## TbPd2Ge2 [I4/mmm, no. 139]
PBEsol, harmonic results
ω_max (PBEsol phonons): 280 cm^-1
PBEsol frequency of the most unstable phonon mode (negative, or 0 if no mode is unstable): 0 cm^-1
lowest non-acoustic phonon frequency at Γ using the PBEsol functional (negative values denote imaginary modes): 81 cm^-1
PBEsol germanium phonon band center: 179 cm^-1
DFT-PBEsol per-axis ⟨u²⟩^(1/2) of Ge at T = 298 K: 0.092 angstrom
DFT-PBEsol per-axis ⟨u²⟩^(1/2) of Ge at T = 0 K: 0.0414 angstrom